Calculated properties

2H-carborundum, Rh atom occupying a Si lattice site | the study of a defect (r²SCAN, against HSE06's band edges) | mid-gap defect formation energy in the most favourable chemical-potential limit 4.82 eV
Cu2Ga2Te3S [C2], Mo on Cu's site | the study of a defect (r²SCAN+rVV10, against HSE06's band edges) | mid-gap defect formation energy in the most favourable chemical-potential limit 3.51 eV
ordered Ge0.25Si0.75C [I-42m], H interstitial | the study of a defect (r²SCAN, against HSE06's band edges) | mid-gap defect formation energy in the most favourable chemical-potential limit 2.50 eV
RhPSe [P213], interstitial H | the study of a defect (r²SCAN+rVV10, against HSE06's band edges) | mid-gap defect formation energy in the most favourable chemical-potential limit 1.74 eV
post-perovskite MgGeO3 [Cmcm], Li on Mg's site | the study of a defect (r²SCAN, against HSE06's band edges, with one trapped carrier's self-interaction removed) | mid-gap defect formation energy in the most favourable chemical-potential limit -0.01 eV | mid-gap defect formation energy minimised over sites and allowed chemical potentials -0.01 eV
open-framework elemental silicon (Si24), substitutional Cr dopant | the study of a defect (r²SCAN, against HSE06's band edges) | mid-gap defect formation energy in the most favourable chemical-potential limit 3.17 eV | mid-gap defect formation energy minimised over sites and allowed chemical potentials 3.17 eV